{"formula": "CaCuSi2", "sg": "P2_1/m, monoclinic", "xc": "r²SCAN", "cell volume V [Å³]": 140.6, "number of atoms in the cell": 8}